Computed values

| crystal | space group | case | functional | remark | result |
|---|---|---|---|---|---|
| CoTi2O5 | Cmc2_1 | - | r2SCAN+U | - | volume 12 Å³/atom |
| Mg3Ge9B36C | R3m | - | r²SCAN | - | largest coupling of a longitudinal thickness vibration 6.1 %; largest longitudinal piezoelectric strain coefficient 6.4 pC/N; largest longitudinal piezoelectric stress coefficient 1.83 C/m²; largest transverse coefficient e31,f of a clamped film 0.24 C/m²; largest longitudinal piezoelectric voltage coefficient 34.7 mV m/N; largest harvesting figure e31,f²/ε 0.3 GPa |
| SrIr2B2 | Fddd | holes | HSE06 + SOC | - | Seebeck coefficient at 600 K (doping 1e+18 per cm³) 17 μV/K; Seebeck coefficient at 600 K (doping 1e+19 per cm³) 17 μV/K; Seebeck coefficient at 600 K (doping 1e+20 per cm³) 18 μV/K; Seebeck coefficient at 600 K (doping 1e+21 per cm³) 32 μV/K |
| LiCe(BH4)3Cl | I-43m | - | r2SCAN shifted to the HSE06 gap | - | refractive index at long wavelengths 1.55; electronic permittivity 2.41; refractive index at 589 nm 1.57; Abbe number 66; onset of direct absorption at 1 per μm 4.65 eV; calculated onset above band gap 0.07 eV |
| Y4C5 (010)/Ca2Si (001) | - | - | r2SCAN+rVV10 | this method failed a lab check: work of separation | work of separation 1.45 J/m² |
| YSc5N6 | C2/m | at 600 K | r²SCAN | - | frequency below which heat is carried (50%) 100 cm-1; frequency below which heat is carried (90%) 321 cm-1 |
| Pd3PtAl3Ge | R3 | - | r²SCAN | - | formation energy -0.8 eV/atom |
| Ba2CdWO6 | I4/m | at 6 GPa | LDA | - | volume 14 Å³/atom |
| LiZnPS4 | I-4 | - | r²SCAN | - | mean Bader basin volume (Li) 3.7 Å³; mean Bader basin volume (Zn) 13.2 Å³; mean Bader basin volume (P) 10.4 Å³; mean Bader basin volume (S) 30.5 Å³ |
| Mg3Zn3Se5Te | P3m1 | - | HSEsol | - | calculated smallest direct gap 1.722 eV |
| BaCaHfSnO6 | F-43m | - | r²SCAN | - | mean electron effective mass 0.38 m_e |
| Sr2AuN | R-3m | - | PBEsol on HSE06 bands + SOC | - | electron mobility at 300 K (mean over directions) 296.9 cm²/(V s); electron mobility at 300 K (in the basal plane) 355.9 cm²/(V s); electron mobility at 300 K (along c) 178.9 cm²/(V s) |
| Cs2PdI2Br4 | I4/mmm | holes | HSE06 + SOC | - | Seebeck coefficient at 300 K (doping 1e+18 per cm³) 518 μV/K; Seebeck coefficient at 300 K (doping 1e+19 per cm³) 324 μV/K; Seebeck coefficient at 300 K (doping 1e+20 per cm³) 162 μV/K; Seebeck coefficient at 300 K (doping 1e+21 per cm³) 64 μV/K |
| interface between largely disordered RhZr and a-HfO2 | - | - | r2SCAN with HSE06 band edges | a learned potential made the glass; doubtful | hole barrier 4.295 eV |
| Be2Zn3S3Te2 | R3m | +3.6% shear strain between [0001] and [1-100] | r²SCAN | - | hole mass (harmonic mean over directions) 0.320 m_e; energy relative to the unstrained cell 2.473 meV/atom; shear stress 1.052 GPa |
| Ag5AuTe3 | C2/c | - | HSE | - | calculated band gap 0.0 eV |
| V2Mo3Ru | I4_1/amd | - | r²SCAN | - | field gradient Vzz (V) 0.20 ×10²¹ V/m²; field gradient's asymmetry (V) 0.71; quadrupole coupling size (V) 0.257 MHz; highest NQR line (V) 0.052 MHz; field gradient Vzz (Ru) 3.00 ×10²¹ V/m²; field gradient's asymmetry (Ru) 0.00 |
| Sr2Rh4GaAs3 | P-4m2 | - | r²SCAN | - | mean Bader charge (Sr) 1.39 e; mean Bader charge (Rh) -0.54 e; mean Bader charge (Ga) 0.40 e; mean Bader charge (As) -0.33 e |
| SrNi2Cu | R3m | - | r²SCAN | - | permittivity at 633 nm (ε1) -2.5; permittivity at 633 nm (ε2) 15 |
| melt-quenched amorphous As30Ge11Te43S16 | - | - | r2SCAN+rVV10 | a learned potential made the glass; this method failed its lab check; its conductivities tend to be low | Allen-Feldman thermal conductivity (600 K) 0.131 W/(m K) |
| K3Ag3MgBr8 | R-3m | - | HSE | - | calculated band gap 3.9 eV |
| TiTaCrIr | F-43m | - | r²SCAN | - | bulk modulus 245 GPa |
| Ta14NbAl | Cmmm | - | r²SCAN | - | elastic constant (C44) 41.3 GPa; elastic constant (C55) 70.6 GPa; elastic constant (C66) 65.2 GPa |
| Sr2Ga2Ta2O9 | P-3m1 | - | r²SCAN | - | net magnetic moment 0.0 μB/atom |